{"formula": "rhombohedral In4YN5", "sg": "No. 166", "xc": "PET-MAD-S 1.6 (machine-learned potential)", "volume of the unit cell (hexagonal axes, 30 atoms) [Å³]": 388.0}
{"formula": "monoclinic Sn2Ag2SiGeSe8", "sg": "No. 5", "xc": "DFT (PBEsol)", "volume of the unit cell [Å³]": 786.1, "number of formula units Z": 2}
{"formula": "tetragonal Cu2AgNi", "sg": "No. 139", "xc": "DFT (PBEsol)", "volume of the unit cell [Å³]": 99.11, "number of atoms in the cell": 8}
{"formula": "cubic MnTlF3", "sg": "No. 221", "xc": "MACE-MPA-0 (machine-learned potential)", "volume of the unit cell (Z = 1) [Å³]": 80.91}
{"formula": "monoclinic PuNa3I6", "sg": "No. 5", "xc": "r²SCAN+U", "volume of the unit cell [Å³]": 804.2, "number of formula units Z": 2}
{"formula": "triclinic Ru2Ti3Hf5", "sg": "No. 1", "xc": "DFT (PBEsol)", "volume of the unit cell (10 atoms) [Å³]": 179.8, "volume per atom [Å³]": 17.98}
{"formula": "InGaAlBSb4", "sg": "I-4", "xc": "rev-vdW-DF2", "volume of the unit cell [Å³]": 453.1, "number of atoms in the cell": 16}
{"formula": "Ba2ZnWO6", "sg": "R-3m", "xc": "r²SCAN+rVV10", "volume of the unit cell (hexagonal axes) [Å³]": 826.8, "number of formula units Z": 6}
{"formula": "VRh", "sg": "P4/mmm", "xc": "SevenNet-0 (machine-learned potential)", "volume of the unit cell (Z = 1) [Å³]": 27.45}
{"formula": "ZrAs", "sg": "Fm-3m", "xc": "DFT (PBE)", "volume of the unit cell (8 atoms) [Å³]": 163.1}
{"formula": "Sc3BiSe6", "sg": "P21/m", "xc": "DFT (r2SCAN)", "volume of the unit cell [Å³]": 484.8, "number of atoms in the cell": 20}
{"formula": "NbTiMoTe6", "sg": "P3m1", "xc": "rVV10", "volume of the unit cell [Å³]": 247.4, "number of formula units Z": 1}
{"formula": "tetragonal CuZr2", "sg": "No. 139", "xc": "DFT (r2SCAN)", "volume of the unit cell (Z = 2) [Å³]": 115.9}
{"formula": "trigonal AlIn5N3P3", "sg": "No. 156", "xc": "r²SCAN+SOC", "volume of the unit cell (Z = 1) [Å³]": 232.9, "volume per atom [Å³]": 19.40}
{"formula": "Mg2SnGeN4", "sg": "Pmn21", "xc": "DFT-LDA", "volume of the unit cell (16 atoms) [Å³]": 201.5, "volume per atom [Å³]": 12.59}
{"formula": "tetragonal ZrSnSr2O6", "sg": "No. 123", "xc": "DFT (r2SCAN)", "volume of the unit cell (Z = 1) [Å³]": 138.4}